KNi₂S₂ (I4/mmm, no. 139) by r²SCAN → wavelength (dip in reflectance) 400 nm, reflectance (dip in reflectance) 8 %
Na₂BaInF₈ (P2/m, no. 10) by r²SCAN → electron effective mass 25.00 m_e
Y(NH3)Br3 (P-1) by r²SCAN+rVV10 → electron density of states mass 3.5 m_e, effective density of conduction states at 300 K 1.6e+20 per cm³, distance to the next conduction band 0.02 eV, hole mass 1.9 m_e, hole density of states mass 3.1 m_e, effective density of valence states at 300 K 1.3e+20 per cm³
BaGa₂Ge₂ (I4/mmm, no. 139) by PBEsol (remark: without LO-TO splitting) → highest zone-center phonon 187 cm-1
MgSeO4 (Cmcm), neutral Mg vacancy, Mg-rich by r²SCAN → formation energy 10.29 eV
barium trimolybdate (P2₁/c, no. 14), Moᵢ center by HSE06 → transition level above valence band (+6/+5) 1.30 eV, transition level below conduction band (+6/+5) 2.46 eV, transition level above valence band (+3/+2) 2.66 eV, transition level below conduction band (+3/+2) 1.10 eV
AcBiThO₆ (Imm2, no. 44) by HSE06 → calculated least direct gap 0.86 eV
Li₂DyTmSe₄ (P2/m, no. 10) by HSE06 (remark: 4f levels left out) → calculated band gap 2.40 eV
spinel MnFe2O4 (Fd-3m), (110) surface by r²SCAN+U → surface energy 1.57 J/m2
C₅H₁₁CoNO₇S (P2₁, no. 4) by r²SCAN+rVV10 → elastic constant (C46) -0.6 GPa
EuAl₂O(BO₃)₂ (R32, no. 155) by r²SCAN shifted to the HSE06 gap → refractive index at long wavelengths 1.55, electronic permittivity 2.40, refractive index at 589 nm 1.56, birefringence at long wavelengths 0.041, birefringence at 589 nm 0.044, Abbe number 43
FrHgAmSe₃ (Cmcm, no. 63) by r²SCAN+rVV10 → formation energy -1.28 eV/atom